Computed values

1. Ag₂Cl₃Rb, (010) thin film, thickness: approx. 8 Å, indexing: ordered cell: HSE06 EA 2.93 eV
2. Li2CdGeO4 [Pmn21], at 300 K: r2SCAN median group velocity v_g of the heat carriers in the most thermally resistive direction 1.9 km s⁻¹, median relaxation time τ of the heat carriers in the most thermally resistive direction 25 ps
3. Bi₂O₆PtZn [P2₁/c, monoclinic]: r2SCAN elastic constant C46 -0.5 GPa
4. Ge₈La₄Ni₃ [Pmm2, orthorhombic]: r2SCAN Fermi-level density of states 0.41 per eV per atom
5. Mn5Nb(PO4)6 [P1]: r2SCAN+U elastic constant C11 192 GPa, elastic constant C12 103 GPa, elastic constant C13 86.5 GPa, elastic constant C22 184 GPa, elastic constant C23 80.0 GPa, elastic constant C33 166 GPa
6. Al₇Pt₃ [Im3̄m, cubic]: r2SCAN elastic constant C11 251 GPa, elastic constant C12 83.0 GPa, elastic constant C44 56.9 GPa
7. InMg₂Pd₃ (022̄1) surface [R3̄m, rhombohedral]: r2SCAN surface energy γ 1.00 J/m²
8. CrH₃O₃ [R3̄, rhombohedral]: r2SCAN+U cell volume per atom 7.4 Å3/atom
9. PbTe₁₋ₓSeₓ (x = 0.257) [Fm3̄m, cubic], disordered solid solution: r2SCAN+rVV10 mixing enthalpy ΔH_mix 11.1 meV/atom, regular-solution interaction parameter 0.116 eV per shared site, mass density 8.16 g/cm³, unit-cell volume increase over the Vegard value 0.1 %
10. Sc4Zr3O12 [P1], holes: HSE06+SOC (remark: The holes are so heavy that they may hop rather than move in bands, which the calculation assumes) absolute Seebeck coefficient S(T = 300 K) at doping level N = 1e+18 cm⁻³ 722 μV/K, absolute Seebeck coefficient S(T = 300 K) at doping level N = 1e+19 cm⁻³ 524 μV/K, absolute Seebeck coefficient S(T = 300 K) at doping level N = 1e+20 cm⁻³ 325 μV/K, absolute Seebeck coefficient S(T = 300 K) at doping level N = 1e+21 cm⁻³ 126 μV/K
11. BaF₂(110) (Fm3̄m)/B₂O₃(011̄1) (P3₁21) stack: r2SCAN+rVV10 with HSE06 band edges VBO (BaF₂ − B₂O₃) -0.175 eV, CBO (BaF₂ − B₂O₃) 0.145 eV
12. CoCuTiW [Pmmm, orthorhombic], [001] axis strained by +2%, remaining dimensions unchanged: r2SCAN lowest zone-centre optic mode frequency (negative when imaginary) 133.8 cm⁻¹
13. CaNiO₆Ru [P312, trigonal], at the lattice parameters of BaRuNiO₆: PBEsol calculated band-gap energy 0.00 eV
14. Si0.875Ge0.0625Sn0.0625/Si0.59375Ge0.40625 on Ge(001): HSE06+SOC CBO (Si₀.₅₉₃₇₅Ge₀.₄₀₆₂₅ − Si₀.₈₇₅Ge₀.₀₆₂₅Sn₀.₀₆₂₅) 0.150 eV, VBO (Si₀.₈₇₅Ge₀.₀₆₂₅Sn₀.₀₆₂₅ − Si₀.₅₉₃₇₅Ge₀.₄₀₆₂₅) -0.128 eV, calculated band gap of Si₀.₈₇₅Ge₀.₀₆₂₅Sn₀.₀₆₂₅ 0.592 eV, calculated band gap of Si₀.₅₉₃₇₅Ge₀.₄₀₆₂₅ 0.614 eV
15. AgAl [P4/nmm, tetragonal]: PET-OMAD-S (machine-learned potential) highest Gamma-point phonon wavenumber of the calculated cell 311.3 cm⁻¹
16. Fe₄O₁₁Sr₄ [Cmmm, orthorhombic]: r2SCAN+U elastic constant C11 234 GPa, elastic constant C12 90.8 GPa, elastic constant C13 85.8 GPa, elastic constant C22 307 GPa, elastic constant C23 81.4 GPa, elastic constant C33 296 GPa
17. B₄Fe₅Y₂ [Fmmm, orthorhombic]: r2SCAN elastic constant C11 316 GPa, elastic constant C12 102 GPa, elastic constant C13 91.8 GPa, elastic constant C22 226 GPa, elastic constant C23 115 GPa, elastic constant C33 299 GPa
18. CuSe₂Y [C2/m, monoclinic], V_Se defect, Wyckoff position 4i (0.38, 0, 0.71), at the chemical potential limit that most favours the defect: r2SCAN with HSE06 band edges (remark: further charges may be stable) E_form at the VBM (q = +2) 1.66 eV, E_form at the VBM (q = +1) 2.56 eV, E_form at the VBM (q = 0) 3.24 eV
19. BaH₄Pt [Immm, orthorhombic]: r2SCAN root-mean-square displacement of barium atoms along a at 298 K 0.115 Å, square root of the b-axis mean-square displacement of Ba at 298 K 0.134 Å, 298 K rms displacement ⟨u_c²⟩^(1/2) of barium atoms 0.111 Å, root-mean-square displacement of platinum atoms along a at 298 K 0.102 Å, square root of the b-axis mean-square displacement of Pt at 298 K 0.118 Å, 298 K rms displacement ⟨u_c²⟩^(1/2) of platinum atoms 0.107 Å
20. NaSTl (010) surface [Pnma, orthorhombic]: PBEsol surface energy γ 0.25 J/m²
21. CaY2S4 [Pnma]: r2SCAN isochoric specific heat capacity (298 K) 0.465 J/g·K
22. strontium chromate(VI) (SrCrO₄) [P2₁/c, monoclinic]: optB88-vdW formation energy -2.67 eV atom⁻¹ [experiment: formation enthalpy = -1435 kJ/mol (monoclinic)]
23. Se₃TiV [R3̄, rhombohedral]: r2SCAN cell volume per atom 20.6 Å3/atom
24. AgBi₂HgSr₂ [P3m1, trigonal], 1:1 superlattice: TASK average DOS within approximately ±0.4 eV of the Fermi level 0.342 states/eV per atom